Computed values

Calculations on FeIr2Ni (P4/mmm) with PET-OMat-S (machine-learned potential) (remark: not the ground state) yield a unit cell volume (Z = 1) of 51.81 Å³ and a volume per atom of 12.95 Å³.
Calculations on BaCa2Ag2Ga2 (R-3m) with DFT-PBEsol yield a cell volume V (hexagonal axes) of 576.3 Å³ and a number of formula units Z of 3.
With OFR2, we obtain for D022 VNi3 a cell volume V of 86.24 Å³ and a number of formula units Z of 2.
Calculations on CdI2-type HfTe2 with r2SCAN+D3(BJ) yield a cell volume of 92.06 Å³, a number of atoms in the cell of 3 and a volume per atom of 30.69 Å³.
Calculations on Rh3NiAl4 (P4/mmm) with MACE-MPA-0 (machine-learned potential) yield a unit cell volume (Z = 1) of 105.4 Å³.
Calculations on HfFeSi3 (P-6m2) with DFT-r2SCAN yield a cell volume V of 72.75 Å³, a number of formula units Z of 1 and a volume per atom of 14.55 Å³.
With PBE+D3(BJ), we obtain for rock-salt BaTe (Fm-3m) a unit cell volume of 337.9 Å³ and a number of atoms in the cell of 8.
Calculations on LaMgAl11O19 (P63mc) with DFT-r2SCAN yield a unit-cell volume (Z = 2) of 597.1 Å³.
Calculations on ZnInPSe (R3m) with r2SCAN+rVV10 yield a cell volume (hexagonal axes, 12 atoms) of 289.6 Å³.
Calculations on Rb4B4Se9S3 (P1) with DFT-PBEsol yield a cell volume of 509.1 Å³ and a number of formula units Z of 1.
Calculations on BaCa2Zn (P4mm) with DFT-r2SCAN yield a volume of the conventional unit cell of 152.2 Å³ and a number of formula units Z of 1.
Calculations on zincblende MgSe with PET-OMat-S (machine-learned potential) yield a volume of the unit cell (Z = 4) of 215.9 Å³.
With PET-MAD-S 1.6 (machine-learned potential), we obtain for Cu3Si (Pm-3m) a conventional cell volume of 46.66 Å³ and a number of atoms in the cell of 4.
Calculations on BeNi (Pm-3m) with MS2 yield a conventional cell volume (2 atoms) of 17.14 Å³.
With DFT-PBEsol, we obtain for MgNbOsGa (F-43m) a volume of the unit cell (16 atoms) of 243.8 Å³ and a volume per atom of 15.24 Å³.
Calculations on LiBiS2 (R-3m) with r2SCAN+D4 yield a unit-cell volume (hexagonal axes) of 252.9 Å³, a number of formula units Z of 3 and a volume per atom of 21.07 Å³.